Crystal	Symmetry	System	Method	ΔBE [eV]	Initial-state BE shift [eV]	Relaxation contribution to the binding energy shift [eV]
Ir₄LaB₄	P4₂/n	La 3d core level, reference: fcc lanthanum, in space group 225	r²SCAN	0.23	-0.70	0.93
zircon VLuO₄	-	Lu 4d core level, reference: lutetium, in space group 194	r²SCAN	-1.59	-3.65	2.06
LaPdGa6	P4/mmm	La 3d core level, reference: fcc lanthanum, in space group 225	r²SCAN	0.02	0.12	-0.11